DFT results

Boltzmann equation in r2SCAN gives Sc3GeN2 (P-3m1) (temperature: 300) a r2SCAN average phonon linewidth-to-frequency ratio at 300 K of 6.2 % and a proportion of κ$_L$ due to wave-like phonon tunnelling at 300 K (Boltzmann equation, r2SCAN) of 4.38 %.
Boltzmann equation in r2SCAN gives Ru$_2$Ba$_3$O$_{10}$ (P3, No. 143) (temperature: 300) a r2SCAN average phonon linewidth-to-frequency ratio at 300 K of 5.6 % and a wave-like tunneling fraction of the lattice thermal conductivity at 300 K calculated with r2SCAN of 54 %.
Boltzmann equation in r2SCAN predicts that Mn$_4$KSe$_8$ (R$\bar{3}$m, No. 166) has a r2SCAN average phonon linewidth-to-frequency ratio at 300 K of 2.4 %.
Boltzmann equation in r2SCAN gives PbBi2ThSi3O12 (P213) (temperature: 300) a r2SCAN average phonon linewidth-to-frequency ratio at 300 K of 9.0 %.